Task: estimate the PBE0 result for the complex formed by a C-on-Al substitution and a C-on-O substitution (C_Al–C_O) in sapphire (alumina) (remark: a level of C_Al–C_O may be missing).
Answer: transition level above valence band (+3/0) 3.46 eV, transition level above valence band (0/-1) 3.90 eV and transition level above valence band (-1/-3) 6.12 eV